First-principles data

At the DFT (r2SCAN) level, Mg6Ge2Si (Immm) shows an electron effective mass along b of 0.27 mₑ, an electron effective mass along c of 0.27 mₑ and an a-axis electron effective mass of 0.28 mₑ.
At the r2SCAN+U level, orthorhombic Y<sub>2</sub>CrO<sub>5</sub> (Pnma, no. 62) shows an electron effective mass along c of 4.2 mₑ and an electron effective mass along b of 29 mₑ.
At the r2SCAN+rVV10 level, orthorhombic AlHS (Pnnm, no. 58) shows an electron effective mass along c of 0.31 mₑ, an a-axis electron effective mass of 0.69 mₑ and an electron effective mass along b of 0.85 mₑ.
At the DFT (r2SCAN) level, Ag2USb2S6 (C2/m) shows an electron effective mass along b of 7.8 mₑ, an electron effective mass at 2° from the a axis of 8.9 mₑ and an electron effective mass at 2° from c* of 37 mₑ.
At the r2SCAN+U+rVV10 level, monoclinic MgMoF<sub>6</sub> (C2/m, no. 12) shows an a-axis electron effective mass of 12 mₑ.
At the DFT (r2SCAN) level, Ca3MgSn2 (Ibam) shows an electron effective mass along c of 0.30 mₑ, an a-axis electron effective mass of 0.40 mₑ and an electron effective mass along b of 0.63 mₑ.
At the r2SCAN+rVV10 level, trigonal FrKNaSb (P-3m1, no. 164) shows a m<sub>e</sub>* in the ab plane of 0.14 mₑ and an electron effective mass along c of 0.19 mₑ.
At the r2SCAN+rVV10 level, hexagonal Ba<sub>3</sub>Sr<sub>3</sub>Sb<sub>2</sub>As<sub>4</sub> (P-62m, no. 189) shows a m<sub>e</sub>* in the ab plane of 1.1 mₑ and an electron effective mass along c of 0.13 mₑ.
According to r2SCAN+U, monoclinic MgMn<sub>2</sub>Fe<sub>2</sub>(PO<sub>4</sub>)<sub>4</sub> (Pm, no. 6) has an electron effective mass along b of 1.1 mₑ and an a-axis electron effective mass of 6.7 mₑ.
According to DFT (r2SCAN), rhombohedral RbRh(SeO<sub>4</sub>)<sub>2</sub> (R-3, no. 148) has a m<sub>e</sub>* in the ab plane of 3.4 mₑ and an electron effective mass along c of 16 mₑ.
At the DFT (r2SCAN) level, monoclinic RbPbVO<sub>4</sub> (P2<sub>1</sub>/m, no. 11) shows an a-axis electron effective mass of 3.1 mₑ, an electron effective mass along b of 3.7 mₑ and a conduction-band effective mass normal to the (001) plane of 39 mₑ.
At the DFT (r2SCAN) level, triclinic K<sub>2</sub>Bi<sub>2</sub>O<sub>5</sub> (P1, no. 1) shows an effective mass of conduction electrons along a direction inclined 16° to the reciprocal lattice vector a* of 1.2 mₑ, a m<sub>e</sub>* at 17° from b of 2.0 mₑ and an electron effective mass at 12° from c* of 4.4 mₑ.
According to r2SCAN+rVV10, monoclinic Rb<sub>2</sub>Cu<sub>2</sub>PaTe<sub>4</sub> (C2/m, no. 12) has an electron effective mass m<sub>e</sub>* at 3° from c of 0.66 mₑ, an electron effective mass along b of 1.1 mₑ and an effective mass of conduction electrons along a direction inclined 3° to the reciprocal lattice vector a* of 7.0 mₑ.
According to DFT (r2SCAN), rhombohedral Na<sub>2</sub>SrGeS<sub>4</sub> (R3c, no. 161) has a m<sub>e</sub>* in the ab plane of 1.2 mₑ and an electron effective mass along c of 1.8 mₑ.
At the r2SCAN+rVV10 level, C3H12NNaO8P2 (P-1) shows an effective mass of conduction electrons along a direction inclined 17° to the reciprocal lattice vector a* of 0.98 mₑ, an electron effective mass m<sub>e</sub>* at 17° from c of 1.2 mₑ and a m<sub>e</sub>* at 15° from b of 2.7 mₑ.
At the r2SCAN+rVV10 level, orthorhombic Rb<sub>3</sub>Ca<sub>2</sub>Br<sub>3</sub>Cl<sub>4</sub> (Immm, no. 71) shows an electron effective mass along b of 0.42 mₑ, an a-axis electron effective mass of 0.43 mₑ and an electron effective mass along c of 0.45 mₑ.
At the DFT (r2SCAN) level, monoclinic KZrF<sub>5</sub>·H<sub>2</sub>O (P2<sub>1</sub>/c, no. 14) shows an a-axis electron effective mass of 8.5 mₑ.
At the DFT (r2SCAN) level, triclinic K<sub>2</sub>Np<sub>3</sub>O<sub>8</sub>(TeO<sub>3</sub>)<sub>2</sub> (P-1, no. 2) shows an electron effective mass along a direction 20° from [1−1−1] of 7.5 mₑ and an electron effective mass along a direction 4° from [111] of 22 mₑ.
At the DFT (r2SCAN) level, CsTlF2 (C2/m) shows an electron effective mass along b of 0.52 mₑ, an a-axis electron effective mass of 0.65 mₑ and a conduction-band effective mass normal to the (001) plane of 1.5 mₑ.
At the DFT (r2SCAN) level, AgBi6O4(AsO4)4 (P-1) shows an effective mass of conduction electrons along a direction inclined 11° to the reciprocal lattice vector a* of 4.3 mₑ, an electron effective mass along a direction 10° from [01−1] of 8.3 mₑ and an electron effective mass along a direction 11° from [011] of 28 mₑ.
According to r2SCAN+rVV10, rhombohedral CdInSbTe (R3m, no. 160) has a m<sub>e</sub>* in the ab plane of 0.043 mₑ and an electron effective mass along c of 0.065 mₑ.
According to r2SCAN+U+rVV10, monoclinic CsCoAsCl<sub>6</sub> (C2, no. 5) has an electron effective mass along b of 25 mₑ.
According to r2SCAN+rVV10, orthorhombic MnSn<sub>2</sub>SbSe<sub>5</sub> (Cmc2<sub>1</sub>, no. 36) has an electron effective mass along c of 0.32 mₑ, an electron effective mass along b of 0.58 mₑ and an a-axis electron effective mass of 0.67 mₑ.
According to r2SCAN+U, monoclinic Sr<sub>2</sub>CoSbO<sub>6</sub> (C2/m, no. 12) has an effective mass of conduction electrons along a direction inclined 2° to the reciprocal lattice vector a* of 5.0 mₑ, an electron effective mass along b of 21 mₑ and an electron effective mass m<sub>e</sub>* at 2° from c of 28 mₑ.